HgZn3S4 in Pmn21 was studied in r²SCAN, where its phonon free energy F_ph(50 K) equals 36 meV/atom, its phonon free energy F_ph(100 K) equals 31 meV/atom, its phonon free energy F_ph(200 K) equals 12 meV/atom, its phonon free energy F_ph(298 K) equals -17 meV/atom, its phonon free energy F_ph(600 K) equals -148 meV/atom and its phonon free energy F_ph(1000 K) equals -380 meV/atom.
V2CoMg2O8 in #64 was studied in r²SCAN+U, where its phonon free energy F_ph(50 K) equals 76 meV/atom, its phonon free energy F_ph(100 K) equals 75 meV/atom, its phonon free energy F_ph(200 K) equals 68 meV/atom, its phonon free energy F_ph(298 K) equals 55 meV/atom, its phonon free energy F_ph(600 K) equals -21 meV/atom and its phonon free energy F_ph(1000 K) equals -175 meV/atom.
Within r²SCAN, SrMgGe in Pnma is found to have a phonon free energy F_ph(50 K) of 27 meV/atom, a phonon free energy F_ph(100 K) of 23 meV/atom, a phonon free energy F_ph(200 K) of 2 meV/atom, a phonon free energy F_ph(298 K) of -31 meV/atom, a phonon free energy F_ph(600 K) of -173 meV/atom and a phonon free energy F_ph(1000 K) of -422 meV/atom.
Within r²SCAN, Be5Hf in #191 is found to have a phonon free energy F_ph(50 K) of 84 meV/atom, a phonon free energy F_ph(100 K) of 83 meV/atom, a phonon free energy F_ph(200 K) of 78 meV/atom, a phonon free energy F_ph(298 K) of 66 meV/atom, a phonon free energy F_ph(600 K) of 0.0 meV/atom and a phonon free energy F_ph(1000 K) of -141 meV/atom.
γ-Ni2SiO4 was studied in r²SCAN+U, where its phonon free energy F_ph(50 K) equals 82 meV/atom, its phonon free energy F_ph(100 K) equals 81 meV/atom, its phonon free energy F_ph(200 K) equals 76 meV/atom, its phonon free energy F_ph(298 K) equals 64 meV/atom, its phonon free energy F_ph(600 K) equals -5 meV/atom and its phonon free energy F_ph(1000 K) equals -149 meV/atom.
Within r²SCAN, cubic Laves phase Ni2La is found to have a phonon free energy F_ph(50 K) of 23 meV/atom, a phonon free energy F_ph(100 K) of 18 meV/atom, a phonon free energy F_ph(200 K) of -7 meV/atom, a phonon free energy F_ph(298 K) of -42 meV/atom, a phonon free energy F_ph(600 K) of -196 meV/atom and a phonon free energy F_ph(1000 K) of -459 meV/atom.
TeS2 in C2 was studied in r²SCAN+rVV10, where its phonon free energy F_ph(50 K) equals 32 meV/atom, its phonon free energy F_ph(100 K) equals 27 meV/atom, its phonon free energy F_ph(298 K) equals -28 meV/atom, its phonon free energy F_ph(600 K) equals -171 meV/atom and its phonon free energy F_ph(1000 K) equals -419 meV/atom.
Within r²SCAN+rVV10, InZnAsSe in #160 is found to have a phonon free energy F_ph(50 K) of 26 meV/atom, a phonon free energy F_ph(100 K) of 21 meV/atom, a phonon free energy F_ph(298 K) of -37 meV/atom, a phonon free energy F_ph(600 K) of -186 meV/atom and a phonon free energy F_ph(1000 K) of -443 meV/atom.